We ran optB88-vdW on TiMoSi2C4 in P3m1 and found that its mean atomic volume is 11.8 Å^3/atom.

We ran PBEsol on Sc2TiN3 in P-3m1 and found that its smallest principal value of the phonon-limited resistivity tensor at 300 K is 15.76 uOhm cm, its resistivity anisotropy ρ_max/ρ_min is 1.92, its ρph(77 K) from Ziman's resistivity formula is 0.89 uOhm cm, its temperature coefficient of resistivity (TCR) due to electron-phonon scattering at 300 K is 0.491 % per K, its Drude transport lifetime τtr at T = 300 K is 12.8 fs and its DFT-PBEsol intraband plasma frequency is 4.52 eV.

We ran HSE06 on Al vacancy in Ga3AlO6 in R-3 and found that its ε(2−/3−) − Ev is 2.04 eV and its Ec − ε(2−/3−) is 3.25 eV.

When Cu2SiSe3 in Cmc2_1 is calculated with r2SCAN, the F_vib(50 K) is 32 meV atom⁻¹, the F_vib(100 K) is 28 meV atom⁻¹, the F_vib(200 K) is 7 meV atom⁻¹, the F_vib(298 K) is -24 meV atom⁻¹, the F_vib(600 K) is -161 meV atom⁻¹ and the F_vib(1000 K) is -402 meV atom⁻¹.

When C16H10HgN4O2 in P-1 (at 4 GPa) is calculated with HSE06+D3(BJ) (remark: doubtful), the hole eff. mass (directional harmonic avg.) is 1.268 m_0.

When VFe2Ir5 in Fmm2 is calculated with r2SCAN, the maximum ρλ over the transport axes is 22.4 ×10⁻¹⁶ Ω m².

We ran r2SCAN + spin-orbit coupling on conduction electrons in Ba3SrSi2O8 in P-3m1 and found that its peak thermoelectric power factor per relaxation time at 300 K is 14 ×10¹⁰ W/(m K² s), its peak thermoelectric power factor per relaxation time at 600 K is 35 ×10¹⁰ W/(m K² s) and its peak thermoelectric power factor per relaxation time at 900 K is 56 ×10¹⁰ W/(m K² s).

When conduction electrons in Sc2(SO4)3 in R-3c is calculated with r2SCAN + spin-orbit coupling (remark: The electrons are so heavy that they may hop rather than move in bands, which the calculation assumes), the 300 K Seebeck coefficient when doped to 1e+18 carriers per cubic centimeter is -742 uV/K, the 300 K Seebeck coefficient when doped to 1e+19 carriers per cubic centimeter is -543 uV/K, the 300 K Seebeck coefficient when doped to 1e+20 carriers per cubic centimeter is -346 uV/K and the 300 K Seebeck coefficient when doped to 1e+21 carriers per cubic centimeter is -154 uV/K.

We ran PBEsol on Ag2GeSiS4 in Fmm2 (remark: doubtful) and found that its εs is 20.4.

We ran r2SCAN on NiPd6Sn in P4/mmm and found that its magnitude of the Ni spin magnetic moment with spin-orbit coupling is 1.02 Bohr magnetons.

We ran r2SCAN on Mg on In's site next to Zn on In's site in bixbyite In2O3 in Ia-3 and found that its metastable ε(0/1−) − Ev is 0.90 eV and its metastable ε(1−/2−) − Ev is 0.95 eV.

We ran r2SCAN+U on ZnNiP4O12 in C2/c (at 300 K) and found that its κ-weighted median phonon speed is 3.1 km/s.